Calculations on monoclinic As4HfPd4TiZr in Pm with r²SCAN with spin–orbit coupling (remark: The undoped crystal's own electrons and holes change the coefficient by 10 μV/K or more up to 10²⁰ per cm³ at 300 K, up to 10²¹ at 600 K and up to 10²¹ at 900 K, and the second set's often at heavier doping and lower temperature too. Those values hang on the overlap, and on giving electrons and holes the same relaxation time. r2SCAN can close a real gap. HSE06 gives these bands no gap) yield a undoped conductivity over relaxation time (300 K) of 13 ×10¹⁸ per Ω m s, a undoped conductivity over relaxation time (600 K) of 16 ×10¹⁸ per Ω m s and a undoped conductivity over relaxation time (900 K) of 20 ×10¹⁸ per Ω m s.
With HSE06 with spin–orbit coupling, we obtain for tetragonal indium monosulfide (InS) in I4/mmm a undoped conductivity over relaxation time (a, 300 K) of 1.4e-05 ×10¹⁸ per Ω m s, a undoped conductivity over relaxation time (a, 600 K) of 0.017 ×10¹⁸ per Ω m s, a undoped conductivity over relaxation time (a, 900 K) of 0.25 ×10¹⁸ per Ω m s, a undoped conductivity over relaxation time (c, 300 K) of 2.1e-05 ×10¹⁸ per Ω m s, a undoped conductivity over relaxation time (c, 600 K) of 0.026 ×10¹⁸ per Ω m s and a undoped conductivity over relaxation time (c, 900 K) of 0.36 ×10¹⁸ per Ω m s.
With HSE06 with spin–orbit coupling, we obtain for monoclinic Ge2SeTe in Pm a undoped conductivity over relaxation time (best conducting, 300 K) of 0.096 ×10¹⁸ per Ω m s, a undoped conductivity over relaxation time (best conducting, 600 K) of 0.88 ×10¹⁸ per Ω m s, a undoped conductivity over relaxation time (best conducting, 900 K) of 3.1 ×10¹⁸ per Ω m s, a undoped conductivity over relaxation time (second, 300 K) of 0.077 ×10¹⁸ per Ω m s, a undoped conductivity over relaxation time (second, 600 K) of 0.75 ×10¹⁸ per Ω m s and a undoped conductivity over relaxation time (second, 900 K) of 2.3 ×10¹⁸ per Ω m s.
Calculations on triclinic BiCuO8W2 in P-1 with r²SCAN with spin–orbit coupling (remark: The undoped crystal's own electrons and holes change the coefficient by 10 μV/K or more up to 10¹⁸ per cm³ at 600 K and up to 10¹⁹ at 900 K, and the second set's often at heavier doping and lower temperature too. Those values, of which some even have their sign reversed, hang on the gap, and on giving electrons and holes the same relaxation time. r2SCAN usually makes a gap too narrow. HSE06 gives these bands a gap of 1.81 eV; The holes are so heavy that they may hop rather than move in bands, which the calculation assumes) yield a undoped conductivity over relaxation time (best conducting, 600 K) of 0.0036 ×10¹⁸ per Ω m s, a undoped conductivity over relaxation time (best conducting, 900 K) of 0.11 ×10¹⁸ per Ω m s, a undoped conductivity over relaxation time (second, 600 K) of 0.00094 ×10¹⁸ per Ω m s, a undoped conductivity over relaxation time (second, 900 K) of 0.029 ×10¹⁸ per Ω m s, a undoped conductivity over relaxation time (third, 600 K) of 0.00079 ×10¹⁸ per Ω m s and a undoped conductivity over relaxation time (third, 900 K) of 0.024 ×10¹⁸ per Ω m s.
With r²SCAN with spin–orbit coupling, we obtain for orthorhombic Cu2GeSe4Sr in Ama2 (remark: The undoped crystal's own electrons and holes change the coefficient by 10 μV/K or more up to 10¹⁹ per cm³ at 900 K, and the second set's often at heavier doping and lower temperature too. Those values hang on the gap, and on giving electrons and holes the same relaxation time. r2SCAN usually makes a gap too narrow. HSE06 gives these bands a gap of 1.70 eV) a undoped conductivity over relaxation time (600 K) of 0.0011 ×10¹⁸ per Ω m s and a undoped conductivity over relaxation time (900 K) of 0.038 ×10¹⁸ per Ω m s.
With r²SCAN with spin–orbit coupling, we obtain for monoclinic Bi3InSe8Sn2 in C2/m (remark: The undoped crystal's own electrons and holes change the coefficient by 10 μV/K or more up to 10²⁰ per cm³ at 300 K, up to 10²⁰ at 600 K and up to 10²¹ at 900 K, and the second set's often at heavier doping and lower temperature too. Those values, of which some even have their sign reversed, hang on the gap, and on giving electrons and holes the same relaxation time. r2SCAN usually makes a gap too narrow. HSE06 gives these bands a gap of 0.08 eV) a undoped conductivity over relaxation time (third, 300 K) of 0.37 ×10¹⁸ per Ω m s, a undoped conductivity over relaxation time (third, 600 K) of 0.68 ×10¹⁸ per Ω m s and a undoped conductivity over relaxation time (third, 900 K) of 0.87 ×10¹⁸ per Ω m s.
Calculations on monoclinic Cu2In2S5Zn in Cm with r²SCAN with spin–orbit coupling (remark: The undoped crystal's own electrons and holes change the coefficient by 10 μV/K or more up to 10¹⁹ per cm³ at 600 K and up to 10²⁰ at 900 K, and the second set's often at heavier doping and lower temperature too. Those values, of which some even have their sign reversed, hang on the gap, and on giving electrons and holes the same relaxation time. r2SCAN usually makes a gap too narrow. HSE06 gives these bands a gap of 1.17 eV) yield a undoped conductivity over relaxation time (third, 300 K) of 0.0038 ×10¹⁸ per Ω m s, a undoped conductivity over relaxation time (third, 600 K) of 0.18 ×10¹⁸ per Ω m s and a undoped conductivity over relaxation time (third, 900 K) of 0.75 ×10¹⁸ per Ω m s.
Calculations on orthorhombic cobalt monoboride (CoB) in Pnma with r²SCAN with spin–orbit coupling (remark: The undoped crystal's own electrons and holes change the coefficient by 10 μV/K or more up to 10²¹ per cm³ at 300 K, up to 10²¹ at 600 K and up to 10²¹ at 900 K, and the second set's often at heavier doping and lower temperature too. Those values, of which some even have their sign reversed, hang on the overlap, and on giving electrons and holes the same relaxation time. r2SCAN can close a real gap. HSE06 gives these bands a gap of 0.11 eV) yield a undoped conductivity over relaxation time (300 K) of 10 ×10¹⁸ per Ω m s, a undoped conductivity over relaxation time (600 K) of 22 ×10¹⁸ per Ω m s and a undoped conductivity over relaxation time (900 K) of 36 ×10¹⁸ per Ω m s.
Calculations on orthorhombic AgAlSTe in I212121 with r²SCAN with spin–orbit coupling yield a undoped conductivity over relaxation time (a, 900 K) of 0.00061 ×10¹⁸ per Ω m s, a undoped conductivity over relaxation time (b, 900 K) of 0.00060 ×10¹⁸ per Ω m s and a undoped conductivity over relaxation time (c, 900 K) of 0.00069 ×10¹⁸ per Ω m s.
Calculations on ZnAlSbTe in R3m with HSE06 with spin–orbit coupling yield a undoped conductivity over relaxation time (a, 900 K) of 7.5e-05 ×10¹⁸ per Ω m s and a undoped conductivity over relaxation time (c, 900 K) of 5.3e-05 ×10¹⁸ per Ω m s.
With HSE06 with spin–orbit coupling, we obtain for rhombohedral Se2Te in R-3m a undoped conductivity over relaxation time (a, 300 K) of 0.0073 ×10¹⁸ per Ω m s, a undoped conductivity over relaxation time (a, 600 K) of 0.39 ×10¹⁸ per Ω m s, a undoped conductivity over relaxation time (a, 900 K) of 1.7 ×10¹⁸ per Ω m s, a undoped conductivity over relaxation time (c, 300 K) of 0.0025 ×10¹⁸ per Ω m s, a undoped conductivity over relaxation time (c, 600 K) of 0.13 ×10¹⁸ per Ω m s and a undoped conductivity over relaxation time (c, 900 K) of 0.54 ×10¹⁸ per Ω m s.
Calculations on monoclinic AuO3Sb in C2/m with r²SCAN with spin–orbit coupling (remark: The undoped crystal's own electrons and holes change the coefficient by 10 μV/K or more up to 10²⁰ per cm³ at 300 K, up to 10²⁰ at 600 K and up to 10²¹ at 900 K, and the second set's often at heavier doping and lower temperature too. Those values, of which some even have their sign reversed, hang on the overlap, and on giving electrons and holes the same relaxation time. r2SCAN can close a real gap. HSE06 gives these bands a gap of 0.44 eV) yield a undoped conductivity over relaxation time (300 K) of 3.8 ×10¹⁸ per Ω m s, a undoped conductivity over relaxation time (600 K) of 7.2 ×10¹⁸ per Ω m s and a undoped conductivity over relaxation time (900 K) of 11 ×10¹⁸ per Ω m s.
With HSE06 with spin–orbit coupling, we obtain for Ba3Ga2Sb4 in C2/m a undoped conductivity over relaxation time (third, 300 K) of 13 ×10¹⁸ per Ω m s, a undoped conductivity over relaxation time (third, 600 K) of 14 ×10¹⁸ per Ω m s and a undoped conductivity over relaxation time (third, 900 K) of 14 ×10¹⁸ per Ω m s.
Calculations on orthorhombic Cd3MgO4 in Cmmm with r²SCAN with spin–orbit coupling (remark: The undoped crystal's own electrons and holes change the coefficient by 10 μV/K or more up to 10¹⁸ per cm³ at 600 K and up to 10¹⁹ at 900 K, and the second set's often at heavier doping and lower temperature too. Those values, of which some even have their sign reversed, hang on the gap, and on giving electrons and holes the same relaxation time. r2SCAN usually makes a gap too narrow. HSE06 gives these bands a gap of 1.33 eV) yield a undoped conductivity over relaxation time (c, 300 K) of 0.00013 ×10¹⁸ per Ω m s, a undoped conductivity over relaxation time (c, 600 K) of 0.062 ×10¹⁸ per Ω m s and a undoped conductivity over relaxation time (c, 900 K) of 0.59 ×10¹⁸ per Ω m s.
Calculations on monoclinic Cu2SeTe2Zr in C2/m with HSE06 with spin–orbit coupling yield a undoped conductivity over relaxation time (third, 300 K) of 7.3e-06 ×10¹⁸ per Ω m s, a undoped conductivity over relaxation time (third, 600 K) of 0.0065 ×10¹⁸ per Ω m s and a undoped conductivity over relaxation time (third, 900 K) of 0.076 ×10¹⁸ per Ω m s.
With r²SCAN with spin–orbit coupling, we obtain for monoclinic Al2GaTe3 in C2/m a undoped conductivity over relaxation time (best conducting, 900 K) of 0.00076 ×10¹⁸ per Ω m s, a undoped conductivity over relaxation time (second, 900 K) of 0.00058 ×10¹⁸ per Ω m s and a undoped conductivity over relaxation time (third, 900 K) of 0.00046 ×10¹⁸ per Ω m s.
Calculations on hexagonal NaNbO2 in P63/mmc with r²SCAN with spin–orbit coupling yield a undoped conductivity over relaxation time (900 K) of 0.00027 ×10¹⁸ per Ω m s.
Calculations on tetragonal silver metaborate (AgBO2) in I-42d with r²SCAN with spin–orbit coupling yield a undoped conductivity over relaxation time (a, 900 K) of 0.00057 ×10¹⁸ per Ω m s and a undoped conductivity over relaxation time (c, 900 K) of 0.00049 ×10¹⁸ per Ω m s.
Calculations on post-perovskite CaO3Pt with r²SCAN with spin–orbit coupling yield a undoped conductivity over relaxation time (900 K) of 0.00075 ×10¹⁸ per Ω m s.
With r²SCAN with spin–orbit coupling, we obtain for tetragonal tungsten disilicide (remark: The undoped crystal's own electrons and holes change the coefficient by 10 μV/K or more up to 10²⁰ per cm³ at 300 K, up to 10²¹ at 600 K and up to 10²¹ at 900 K, and the second set's often at heavier doping and lower temperature too. Those values, of which some even have their sign reversed, hang on the overlap, and on giving electrons and holes the same relaxation time. HSE06 gives these bands no gap) a undoped conductivity over relaxation time (a, 300 K) of 130 ×10¹⁸ per Ω m s, a undoped conductivity over relaxation time (a, 600 K) of 130 ×10¹⁸ per Ω m s, a undoped conductivity over relaxation time (a, 900 K) of 130 ×10¹⁸ per Ω m s, a undoped conductivity over relaxation time (c, 300 K) of 160 ×10¹⁸ per Ω m s, a undoped conductivity over relaxation time (c, 600 K) of 160 ×10¹⁸ per Ω m s and a undoped conductivity over relaxation time (c, 900 K) of 170 ×10¹⁸ per Ω m s.
Calculations on DyCuSn in P63/mmc with r²SCAN with spin–orbit coupling (remark: The undoped crystal's own electrons and holes change the coefficient by 10 μV/K or more up to 10²¹ per cm³ at 300 K, up to 10²¹ at 600 K and up to 10²¹ at 900 K, and the second set's often at heavier doping and lower temperature too. Those values, of which some even have their sign reversed, hang on the overlap, and on giving electrons and holes the same relaxation time. r2SCAN can close a real gap. In the DFT code and without spin-orbit coupling, HSE06 gives these bands no gap) yield a undoped conductivity over relaxation time (300 K) of 200 ×10¹⁸ per Ω m s, a undoped conductivity over relaxation time (600 K) of 200 ×10¹⁸ per Ω m s and a undoped conductivity over relaxation time (900 K) of 200 ×10¹⁸ per Ω m s.
Calculations on InAlSb2 in I-42d with r²SCAN with spin–orbit coupling (remark: The undoped crystal's own electrons and holes change the coefficient by 10 μV/K or more up to 10¹⁸ per cm³ at 900 K, and the second set's often at heavier doping and lower temperature too. Those values hang on the gap, and on giving electrons and holes the same relaxation time. r2SCAN usually makes a gap too narrow. HSE06 gives these bands a gap of 1.15 eV) yield a undoped conductivity over relaxation time (600 K) of 0.00063 ×10¹⁸ per Ω m s and a undoped conductivity over relaxation time (900 K) of 0.027 ×10¹⁸ per Ω m s.
With HSE06 with spin–orbit coupling, we obtain for orthorhombic As2Ba5OS in Cmc21 a undoped conductivity over relaxation time (a, 600 K) of 0.00014 ×10¹⁸ per Ω m s, a undoped conductivity over relaxation time (a, 900 K) of 0.0089 ×10¹⁸ per Ω m s, a undoped conductivity over relaxation time (b, 600 K) of 1.5e-05 ×10¹⁸ per Ω m s, a undoped conductivity over relaxation time (b, 900 K) of 0.00081 ×10¹⁸ per Ω m s, a undoped conductivity over relaxation time (c, 600 K) of 7.2e-05 ×10¹⁸ per Ω m s and a undoped conductivity over relaxation time (c, 900 K) of 0.0050 ×10¹⁸ per Ω m s.
Calculations on pyrargyrite silver thioantimonite with r²SCAN with spin–orbit coupling yield a undoped conductivity over relaxation time (600 K) of 0.00010 ×10¹⁸ per Ω m s and a undoped conductivity over relaxation time (900 K) of 0.0070 ×10¹⁸ per Ω m s.
With r²SCAN with spin–orbit coupling, we obtain for trigonal BiMgO6Te in P-31c (remark: The undoped crystal's own electrons and holes change the coefficient by 10 μV/K or more up to 10²¹ per cm³ at 300 K, up to 10²¹ at 600 K and up to 10²¹ at 900 K, and the second set's often at heavier doping and lower temperature too. Those values hang on the overlap, and on giving electrons and holes the same relaxation time. r2SCAN can close a real gap. HSE06 gives these bands no gap) a undoped conductivity over relaxation time (a, 300 K) of 77 ×10¹⁸ per Ω m s, a undoped conductivity over relaxation time (a, 600 K) of 92 ×10¹⁸ per Ω m s, a undoped conductivity over relaxation time (a, 900 K) of 96 ×10¹⁸ per Ω m s, a undoped conductivity over relaxation time (c, 300 K) of 140 ×10¹⁸ per Ω m s, a undoped conductivity over relaxation time (c, 600 K) of 150 ×10¹⁸ per Ω m s and a undoped conductivity over relaxation time (c, 900 K) of 160 ×10¹⁸ per Ω m s.
Calculations on trigonal Ag2S6Sc2Ti in P-31m with HSE06 with spin–orbit coupling yield a undoped conductivity over relaxation time (a, 600 K) of 6.2e-05 ×10¹⁸ per Ω m s, a undoped conductivity over relaxation time (a, 900 K) of 0.0069 ×10¹⁸ per Ω m s, a undoped conductivity over relaxation time (c, 600 K) of 3.9e-05 ×10¹⁸ per Ω m s and a undoped conductivity over relaxation time (c, 900 K) of 0.0055 ×10¹⁸ per Ω m s.
Calculations on Cd4Te3Se in P-43m with HSE06 with spin–orbit coupling yield a undoped conductivity over relaxation time (600 K) of 4e-05 ×10¹⁸ per Ω m s and a undoped conductivity over relaxation time (900 K) of 0.0032 ×10¹⁸ per Ω m s.
Calculations on monoclinic GaInTe3 in Cc with r²SCAN with spin–orbit coupling (remark: The undoped crystal's own electrons and holes change the coefficient by 10 μV/K or more up to 10¹⁸ per cm³ at 900 K, and the second set's often at heavier doping and lower temperature too. Those values hang on the gap, and on giving electrons and holes the same relaxation time. r2SCAN usually makes a gap too narrow. HSE06 gives these bands a gap of 1.18 eV) yield a undoped conductivity over relaxation time (600 K) of 0.0017 ×10¹⁸ per Ω m s and a undoped conductivity over relaxation time (900 K) of 0.048 ×10¹⁸ per Ω m s.
With HSE06 with spin–orbit coupling, we obtain for trigonal indium(III) selenide (In2Se3) in P-3m1 a undoped conductivity over relaxation time (600 K) of 0.065 ×10¹⁸ per Ω m s and a undoped conductivity over relaxation time (900 K) of 0.76 ×10¹⁸ per Ω m s.
With r²SCAN with spin–orbit coupling, we obtain for chalcopyrite silver gallium selenide in I-42d (remark: The undoped crystal's own electrons and holes change the coefficient by 10 μV/K or more up to 10¹⁸ per cm³ at 900 K, and the second set's often at heavier doping and lower temperature too. Those values hang on the gap, and on giving electrons and holes the same relaxation time. r2SCAN usually makes a gap too narrow. HSE06 gives these bands a gap of 1.41 eV) a undoped conductivity over relaxation time (600 K) of 0.00098 ×10¹⁸ per Ω m s and a undoped conductivity over relaxation time (900 K) of 0.031 ×10¹⁸ per Ω m s.
Calculations on monoclinic CdTe2Zn in Cm with r²SCAN with spin–orbit coupling yield a undoped conductivity over relaxation time (best conducting, 600 K) of 2.6e-05 ×10¹⁸ per Ω m s, a undoped conductivity over relaxation time (best conducting, 900 K) of 0.0024 ×10¹⁸ per Ω m s, a undoped conductivity over relaxation time (second, 600 K) of 2.4e-05 ×10¹⁸ per Ω m s, a undoped conductivity over relaxation time (second, 900 K) of 0.0022 ×10¹⁸ per Ω m s, a undoped conductivity over relaxation time (third, 600 K) of 2.1e-05 ×10¹⁸ per Ω m s and a undoped conductivity over relaxation time (third, 900 K) of 0.0020 ×10¹⁸ per Ω m s.
With r²SCAN with spin–orbit coupling, we obtain for orthorhombic AgNa3O2 in Ibam a undoped conductivity over relaxation time (a, 900 K) of 0.00042 ×10¹⁸ per Ω m s, a undoped conductivity over relaxation time (b, 900 K) of 0.00033 ×10¹⁸ per Ω m s and a undoped conductivity over relaxation time (c, 900 K) of 0.00069 ×10¹⁸ per Ω m s.